Computed values

tetragonal calcium peroxide (CaO2) in #139 was studied in LDA, where its volume of the conventional unit cell (Z = 2) equals 67.61 Å³ and its volume per atom equals 11.27 Å³.
rhombohedral ScGeSbTe4 in #160 was studied in LDA, where its volume of the conventional unit cell (hexagonal axes, 21 atoms) equals 598.7 Å³.